- CdGa₂Ti [P4/mmm, tetragonal]: TM volume of the conventional unit cell 65.49 Å³, number of formula units Z 1
- CaHfN₂ [R3̄m, rhombohedral]: DFT-r2SCAN volume of the unit cell (hexagonal axes, 12 atoms) 156.0 Å³, volume per atom 13.00 Å³
- SbCN2S2F6 [P-1]: r2SCAN+rVV10 unit cell volume (Z = 2) 356.6 Å³
- Ag4Sn2S2TeSe3 [P1]: DFT-PBEsol unit-cell volume (12 atoms) 317.8 Å³, volume per atom 26.48 Å³
- rock-salt MgSe: AM05 cell volume (8 atoms) 165.8 Å³
- AuPd₄TiZn₂ [R3̄m, rhombohedral]: PET-MAD-S 1.6 (machine-learned potential) unit cell volume (hexagonal axes) 361.4 Å³, number of formula units Z 3
- As₂CuSn [I4̄2d, tetragonal]: optPBE-vdW unit cell volume (16 atoms) 402.7 Å³, volume per atom 25.17 Å³
- Lu₄O₉Sr₃ [R3, rhombohedral]: r2SCAN+D3(BJ) conventional cell volume (hexagonal axes) 728.5 Å³, number of formula units Z 3, volume per atom 15.18 Å³
- RhS₃V [R3m, rhombohedral]: r2SCAN+rVV10 volume of the conventional unit cell (hexagonal axes, 60 atoms) 1025 Å³
- HfNSc [P6̄m2, hexagonal]: r2SCAN+D3(BJ)-ATM unit cell volume (Z = 2) 91.76 Å³, volume per atom 15.29 Å³
- BeTe [P-3m1]: MACE-MPA-0+D3(BJ) (machine-learned potential) unit cell volume (Z = 2) 93.89 Å³, volume per atom 23.47 Å³
- Cd₃PbSe₂Te₂ [R3m, rhombohedral]: PET-MAD-S 1.6 (machine-learned potential) cell volume (hexagonal axes) 650.5 Å³, number of atoms in the cell 24, volume per atom 27.10 Å³
- orthorhombic Sb₂Se₃ [Pnma, orthorhombic]: HSE06+D3 unit cell volume (Z = 4) 555.2 Å³, volume per atom 27.76 Å³
- FH₂LiSr [P4/mmm, tetragonal]: DFT-r2SCAN cell volume (Z = 1) 54.95 Å³
- MgZnPtO4 [P4122]: DFT-r2SCAN unit cell volume 307.2 Å³, number of atoms in the cell 28, volume per atom 10.97 Å³
- Ni₄Sn₂Y [I4/mcm, tetragonal]: DFT-r2SCAN cell volume V (28 atoms) 448.3 Å³
- Hf5N4Se4 [P2/m]: r2SCAN+rVV10 volume of the unit cell 222.6 Å³, number of formula units Z 1
- NbSSe₃Ti [P3m1, trigonal]: DFT (LDA) unit cell volume (Z = 1) 119.3 Å³, volume per atom 19.89 Å³
- Nb₅V₃ [P4/mmm, tetragonal]: OFR2 volume of the conventional unit cell 128.0 Å³, number of atoms in the cell 8, volume per atom 16.00 Å³
- Ba₄O₈SbY [Cmmm, orthorhombic]: DFT (LDA) volume of the conventional unit cell 460.2 Å³, number of formula units Z 2, volume per atom 16.43 Å³
- HgZn3Se3Te [Pmm2]: DFT-PBEsol cell volume V 201.8 Å³, number of atoms in the cell 8
- SiC [P-6m2]: GFN1-xTB (tight binding) cell volume V 19.55 Å³, number of atoms in the cell 2, volume per atom 9.776 Å³
- Li₇Mg [P6̄m2, hexagonal]: MEAM (force field) unit cell volume (8 atoms) 165.0 Å³, volume per atom 20.63 Å³
- BaCuSi4O10 [P4/ncc]: r2SCAN+U volume of the unit cell (Z = 4) 905.6 Å³